Calculated properties

When BaCuIrO5 (#15) is calculated with r2SCAN+U, the max. atomic-sphere spin moment ms is 0.99 μ_B and the total energy of the lowest non-AM ordering minus that of the lowest AM ordering is -36 meV per magnetic atom.

We ran DFT (r2SCAN) on Y2CoP (#11) and found that its max. atomic-sphere spin moment ms is 1.41 μ_B.

When Pb2Mn2O5 (Pnma) is calculated with r2SCAN+U, the max. atomic-sphere spin moment ms is 3.39 μ_B and the total energy of the lowest non-AM ordering minus that of the lowest AM ordering is -33 meV per magnetic atom.

We ran DFT (r2SCAN) on V4CNS2 (#164) and found that its max. atomic-sphere spin moment ms is 1.39 μ_B.